crystal	theory	remark	result
melt-quenched amorphous Zr51Ca28Ti16P5	r²SCAN	a learned potential made the glass; the alloy has partly unmixed; this method failed its lab check	total thermal conductivity k (600 K) 7.76 W m-1 K-1
glassy Mo41B40W19	r²SCAN	a learned potential made the glass; this method failed its lab check	total thermal conductivity k (100 K) 2.00 W m-1 K-1; total thermal conductivity k (150 K) 2.90 W m-1 K-1; total thermal conductivity k (200 K) 3.76 W m-1 K-1; total thermal conductivity k (250 K) 4.61 W m-1 K-1; total thermal conductivity k (400 K) 7.10 W m-1 K-1; total thermal conductivity k (500 K) 8.75 W m-1 K-1
glassy N40Si36W24	r²SCAN	a learned potential made the glass; the alloy has partly unmixed; this method failed its lab check	total thermal conductivity k (600 K) 1.89 W m-1 K-1
melt-quenched amorphous Mo72Ti16Si12	r²SCAN	a learned potential made the glass; this method failed its lab check	total thermal conductivity k (100 K) 2.40 W m-1 K-1; total thermal conductivity k (150 K) 3.42 W m-1 K-1; total thermal conductivity k (200 K) 4.39 W m-1 K-1; total thermal conductivity k (250 K) 5.34 W m-1 K-1; total thermal conductivity k (400 K) 8.20 W m-1 K-1; total thermal conductivity k (500 K) 10.1 W m-1 K-1
melt-quenched amorphous Ni50W24Ir14B12	r²SCAN	a learned potential made the glass; this method failed its lab check	total thermal conductivity k (600 K) 10.7 W m-1 K-1